Computed values

formula, space group, case, method, remark, result
MoTe2F, R-3m, on the lattice of CrTe2F, PBEsol+DMFT, -, electronic specific heat coefficient 16.744 mJ/(mol K²)
GaCu3Y2, Imm2, -, r2SCAN, -, ΔE_hull 67 meV atom⁻¹; cohesive energy (E_coh) 4.14 eV per atom; total DOS at the Fermi energy 0.73 per eV per atom; unrenormalised electronic heat capacity coefficient 10.38 mJ/(mol K²); ρ_calc 6.31 g/cc
NiPd8Ag2, C2/m, -, r2SCAN, -, ΔE_hull 23 meV atom⁻¹; cohesive energy (E_coh) 3.94 eV per atom; total DOS at the Fermi energy 0.83 per eV per atom; unrenormalised electronic heat capacity coefficient 21.4 mJ/(mol K²); ρ_calc 11.29 g/cc
Fe2YB2, I4/mmm, "double counting: fixed, bands: pbesol, kelvin: 600", PBEsol+DMFT at 600 K with a fixed double counting, -, relative DMFT spectral weight of the magnetic ions at the poorer gap edge (taken as 0 for no gap or a gap set by a wide band) 0.00 %; electronic heat capacity coefficient by DMFT 23.5 mJ/(mol K²)
Fe5Ca2B4, Fmmm, -, r2SCAN, -, ΔE_hull 109 meV atom⁻¹; cohesive energy (E_coh) 4.89 eV per atom; total DOS at the Fermi energy 0.40 per eV per atom; unrenormalised electronic heat capacity coefficient 10.2 mJ/(mol K²); ρ_calc 5.04 g/cc
In2NiLa5, Pbam, -, r2SCAN, -, ΔE_hull 38 meV atom⁻¹; cohesive energy (E_coh) 4.05 eV per atom; total DOS at the Fermi energy 1.01 per eV per atom; unrenormalised electronic heat capacity coefficient 19.04 mJ/(mol K²); ρ_calc 6.47 g/cc
Tl3SbS3, R3m, -, r²SCAN+rVV10, -, isochoric molar heat capacity at 50 K 95.9 J/(mol K); isochoric molar heat capacity at 100 K 134.4 J/(mol K); isochoric molar heat capacity at 200 K 160.3 J/(mol K); isochoric molar heat capacity at 298 K 167.3 J/(mol K); isochoric molar heat capacity at 600 K 172.9 J/(mol K); isochoric molar heat capacity at 1000 K 173.6 J/(mol K)
In3AgRh2, P4/mmm, -, PBEsol+DMFT, -, electronic specific heat coefficient 6.156 mJ/(mol K²)
Mo3Ti3Ge2Si, P-62m, -2% uniaxial strain along [0001], PBEsol+DMFT, -, electronic specific heat coefficient 19.188 mJ/(mol K²)
TaCoGa5, P4/mmm, -, r2SCAN, -, ΔE_hull 87 meV atom⁻¹; cohesive energy (E_coh) 3.97 eV per atom; total DOS at the Fermi energy 0.37 per eV per atom; unrenormalised electronic heat capacity coefficient 6.02 mJ/(mol K²); ρ_calc 9.23 g/cc; energy of formation including the spin-orbit interaction -0.128 eV per atom
TlBaCs2Sb2, Pmc2_1, -, r²SCAN+rVV10, -, ΔE_hull 18 meV atom⁻¹; cohesive energy (E_coh) 2.68 eV per atom; total DOS at the Fermi energy 0.21 per eV per atom; unrenormalised electronic heat capacity coefficient 3.00 mJ/(mol K²); ρ_calc 5.79 g/cc; energy of formation including the spin-orbit interaction -0.726 eV per atom
ordered MgTe0.25Se0.75, P-43m, -, PBEsol, -, ⟨ε_∞⟩ 5.002; mean linear expansion coefficient α at room temperature 4.723 ×10⁻⁶ K⁻¹; heat-capacity-weighted average of the mode Grüneisen parameters at room temperature 0.459; heat capacity at room temperature under constant pressure 46.36 J/(mol K); entropy at 298.15 K 69.24 J/(mol K); direction-averaged n(0) 2.236
TiCu2Cs2Se4, P4_2/mcm, -, r²SCAN+rVV10, -, vibrational entropy at 50 K 62.1 J/(mol K); vibrational entropy at 100 K 154.8 J/(mol K); vibrational entropy at 200 K 282.6 J/(mol K); vibrational entropy at 298 K 366.3 J/(mol K); vibrational entropy at 600 K 519.3 J/(mol K); vibrational entropy at 1000 K 632.7 J/(mol K)
amorphous Ge28Sb17Se55, -, -, r²SCAN+rVV10, a learned potential made the glass, vibrational entropy at 300 K 5.06 k_B per atom; zero-point vibrational energy 24.8 meV atom⁻¹
VO, P4/nmm, -, PBEsol+DMFT, -, electronic specific heat coefficient 5.908 mJ/(mol K²)
Cu4Fe, R-3m, -, r2SCAN, -, ΔE_hull 70 meV atom⁻¹; cohesive energy (E_coh) 3.98 eV per atom; total DOS at the Fermi energy 0.44 per eV per atom; unrenormalised electronic heat capacity coefficient 5.20 mJ/(mol K²); ρ_calc 8.88 g/cc